Computed values

Crystal & Symmetry & Case & Theory & Remark & m_e* [mₑ] \\
\hline
orthorhombic Tl2BaCeF8 & No. 47 & - & r2SCAN & - & 25.00 \\
trigonal Nb3TeCl7 & No. 164 & sheet, 2 layers & HSE06+D3(BJ) & doubtful: the result may have an error that comes from the set-up or the analysis & 2.10 \\
orthorhombic CuCoSiS4 & No. 74 & - & r2SCAN & - & 0.78 \\
BaNb2N4 & Cc & - & r2SCAN & - & 1.80 \\
tetragonal Rb2SeF4Br2 & No. 139 & - & vdW-DF3-opt2 & doubtful & 0.51 \\
orthorhombic Al2Ga3N3O3 & No. 25 & - & MS0 & - & 0.28 \\
CTe2 & P42/mnm & at 0.5 GPa & PBEsol+D3(BJ) & doubtful: the gap is so narrow that the bands may be inverted & 0.30 \\
CaCuScSeS2 & Cmcm & - & r2SCAN & - & 0.95 \\